Calculated properties

Formula & Space group & Theory & Remark & Result \\
\hline
copper diselenide (001) [Pnnm] deposited on CaZn2P2 (10-11) [P-3m1] & - & r2SCAN+rVV10 with HSE06 band edges & this method failed a lab check: a barrier's change between two metals on one substrate & n-type barrier height 1.49 eV; p-type barrier height 0.01 eV \\
SrNbO3 & I4/mcm & r2SCAN & - & mass density 5.79 g/cm^3; E_compound − E_competing phases 1 meV/atom; E_coh per atom 6.44 eV atom⁻¹; electronic DOS g(E_F) 0.25 per eV per atom \\
Sc2PTe2 & R-3m & r2SCAN+rVV10 & - & D(E_F) with spin-orbit interaction 0.48 per eV per atom \\
YZr3F15 & C2/c & r2SCAN & - & hole effective mass along b 13 m_0; effective hole mass along a direction 5° from the a axis 16 m_0 \\